DFT results

At the r²SCAN level, CaPd5Bi2 (space group I4/mmm, no. 139) shows a formation enthalpy of -0.37 eV/atom.
At the r²SCAN level, NbVPd14 (space group P4/mmm) shows a formation enthalpy of -0.23 eV/atom.
At the r2SCAN+U level, AgVO2(SeO3) (space group Pbcm, no. 57) shows a formation enthalpy of -1.42 eV/atom.
At the PET-OMat-S (machine-learned potential) level, Hf4Cu11Ni (space group Cm) shows a formation enthalpy of -0.18 eV/atom.
According to GGA-PBEsol, Mg2Pd (space group I4/mmm) has a formation enthalpy of -0.50 eV/atom.
According to HSE, YPdSn (space group P-62m, no. 189) (remark: doubtful: it includes the strain energy of another functional's geometry) has a formation enthalpy of -1.11 eV/atom.
According to r²SCAN, CaTaNbO6 (space group P-31c, no. 163) has a formation enthalpy of -3.16 eV/atom.
At the GGA-PBE level, BaCoF4 (space group Cmc2_1, no. 36) shows a formation enthalpy of -2.81 eV/atom.
According to GGA-PBEsol, AgCu5P (space group P4/mmm, no. 123) has a formation enthalpy of 0.02 eV/atom.
At the r²SCAN level, Sc2InO (space group Cmcm) shows a formation enthalpy of -1.89 eV/atom.
According to TPSS, NbSi (space group Pnma) has a formation enthalpy of -0.62 eV/atom.
At the PET-OMat-S (machine-learned potential) level, TaNi2 (space group Cmmm, no. 65) shows a formation enthalpy of -0.17 eV/atom.
At the MS-B86bl level, TiCrSn2O8 (space group Immm, no. 71) (remark: doubtful: it includes the strain energy of another functional's geometry) shows a formation enthalpy of -1.90 eV/atom.
At the RPA@r2SCAN level, Pd2AgGa (space group P4/mmm, no. 123) shows a formation enthalpy of -0.49 eV/atom.
At the r²SCAN level, NbV5Sn2 (space group P-4m2, no. 115) shows a formation enthalpy of -0.12 eV/atom.
According to PET-OMat-S (machine-learned potential), Hf2Nb3N4 (space group P-3m1, no. 164) has a formation enthalpy of -1.30 eV/atom.
At the r²SCAN level, CaPd2As (space group Pnma, no. 62) shows a formation enthalpy of -0.87 eV/atom.
At the optB86b-vdW level, Mg2Ge2Te3 (space group R-3m) shows a formation enthalpy of -0.46 eV/atom.
According to r²SCAN, BeSn2N2 (space group Pm) has a formation enthalpy of -0.31 eV/atom.
According to r²SCAN, Ni5PdAl6 (space group Cmmm, no. 65) has a formation enthalpy of -0.69 eV/atom.
According to r²SCAN, Fe13Si2 (space group P-1, no. 2) has a formation enthalpy of -0.12 eV/atom.
At the LDA level, Sn5S7 (space group P-3m1) (remark: doubtful: it includes the strain energy of another functional's geometry) shows a formation enthalpy of -0.62 eV/atom.
According to r2SCAN+rVV10, BaSr3Pd2 (space group C2/m) has a formation enthalpy of -0.41 eV/atom.
According to r2SCAN+rVV10, Y2Sc3S6 (space group C2/m, no. 12) has a formation enthalpy of -2.30 eV/atom.
According to r2SCAN+rVV10, Sc2I3Br (space group C2/m, no. 12) has a formation enthalpy of -1.42 eV/atom.
According to r²SCAN, Ba2MgPt4In3 (space group P-4m2, no. 115) has a formation enthalpy of -0.79 eV/atom.
At the r2SCAN0 level, LaYO2(O2) (space group Cm, no. 8) shows a formation enthalpy of -3.19 eV/atom.
According to r²SCAN, NaCaGa3P4 (space group P222_1, no. 17) has a formation enthalpy of -0.62 eV/atom.
At the r2SCAN+U level, a random solid solution of V2.25Ti0.75O5 (space group P-1, no. 2) (remark: The cell didn't keep the structure that is given, since the atoms of one kind of site moved 0.08 Å together, so its values are those of a distorted form) shows a formation enthalpy of -2.73 eV/atom.
At the r²SCAN level, CsNaLaF5 (space group C2/c, no. 15) shows a formation enthalpy of -3.62 eV/atom.
At the r²SCAN level, PbGa2O4 (space group Ama2, no. 40) shows a formation enthalpy of -1.85 eV/atom.
At the r2SCAN+rVV10 level, K4Sr2TiP4 (space group Cc) shows a formation enthalpy of -0.93 eV/atom.